Q: What does r2SCAN+rVV10 give for C4H14Cl2N2O [C2/c]?
A: The VB1–VB2 splitting is 0.00 eV.

Q: What does HSE06 give for CaMgPd2Si2 [P-3m1] (+1% uniaxial strain along [11-20])?
A: The DOS near E$_F$ (about ±0.2 eV) is 0.317 states/eV per atom.

Task: estimate the r2SCAN result for TiMn2 [P63/mmc].
Answer: net magnetic moment μ 0.00 μ_B/atom

Q: What does r2SCAN+rVV10 give for orthorhombic Rb$_2$PtCr$_2$Se$_4$ [Fmmm, No. 69]?
A: The max. atomic moment is 3.33 μ_B, the magnetisation μ$_{0M}$ is 0.00 T and the E(lowest non-FM order) − E(FM) is -102 meV per magnetic atom.

Task: estimate the r2SCAN+rVV10 shifted to the HSE06 gap result for triclinic C$_{20}$H$_{14}$S$_2$ [P-1, No. 2].
Answer: long-wavelength index of refraction 1.91, high-frequency dielectric constant 3.64, real part of the complex refractive index at 589 nm 1.99, optical birefringence (λ → ∞) 0.246, birefringence (λ = 589 nm) 0.320 and Abbe value 13

Q: What does PBEsol give for orthorhombic MnFeB$_2$ [Amm2, No. 38]?
A: The plasma frequency of the majority-spin carriers is 2.6 eV, the Fermi-level DOS of majority-spin electrons is 0.16 per eV per atom, the λ$_{ep}$ for majority-spin carriers is 0.24, the spin-resolved λ$_{tr}$ for the majority channel is 0.25, the ω$_p$ for minority-spin electrons is 3.4 eV and the minority-spin density of states at the Fermi level is 0.38 per eV per atom.

Q: What does r2SCAN give for the (001) surface of Mo2CoB2 [Immm] (ending in half a plane of CoB2 over Mo)?
A: The directionally averaged tensile surface stress is 3.1 N/m.

Task: estimate the PET-MAD-S 1.6 (machine-learned potential) result for orthorhombic Au$_2$SnSSe$_2$ [Cmc2$_1$, No. 36] (remark: doubtful: it relaxed to a cell whose proportions differ from the given one's by over 8%).
Answer: lowest optical phonon frequency at Γ (imaginary shown as negative) 28.29 cm⁻¹

Task: estimate the HSE06 result for monoclinic AgRu(SO$_4$)$_2$ [C2/m, No. 12].
Answer: calculated E$_g$ 2.39 eV

Q: What does r2SCAN with HSE06's shift give for amorphous Zn76Sn18Ga6 oxide (remark: a learned potential made the glass)?
A: The RI at 633 nm is 2.066.

Task: estimate the HSE06 + SOC result for mobile electrons in hexagonal K$_3$ScSi$_2$O$_7$ [P6$_3$/mmc, No. 194].
Answer: Seebeck coefficient at 900 K and a carrier concentration of 1e+18 cm⁻³ -572 uV/K, Seebeck coefficient at 900 K and a carrier concentration of 1e+19 cm⁻³ -375 uV/K, Seebeck coefficient at 900 K and a carrier concentration of 1e+20 cm⁻³ -186 uV/K and Seebeck coefficient at 900 K and a carrier concentration of 1e+21 cm⁻³ -53 uV/K

Q: What does PBEsol+DMFT give for tetragonal LaNiO$_2$ [P4/mmm, No. 123]?
A: The maximum dynamically screened moment of a d shell in the paramagnetic state is 0.811 μ_B and the maximum equal-time d-shell moment is 1.082 μ_B.

Q: What does r2SCAN+rVV10 with HSE06 band edges give for Cl replacing O in monoclinic C$_9$H$_6$CrO$_3$ [P2$_1$/m, No. 11] (defect at 4f (0.43, 0.06, 0.28), referenced to the host's decomposition phases)?
A: The formation energy with the Fermi level at midgap is 3.13 eV.

Q: What does r2SCAN+rVV10 give for cubic Cs$_2$AgErCl$_6$ [Fm-3m, No. 225]?
A: The conduction-band effective mass is 0.39 m_0.

Q: What does r2SCAN give for dilute-limit Pr incorporation in orthorhombic ScTi$_2$N$_3$ [Immm, No. 71]?
A: The ΔH$_{sol}$(Pr) is 0.97 eV, the solution energy of Pr at the solubility limit is 2.94 eV and the Pr-induced volume change per dopant atom is 16.4 Å^3.

Task: estimate the r2SCAN+U+rVV10 result for triclinic NH$_4$V$_3$O$_7$ [P-1, No. 2].
Answer: n(O 2p) per atom summed over filled states 4.8 and mean energy of the filled oxygen 2p states measured from the valence band edge -4.22 eV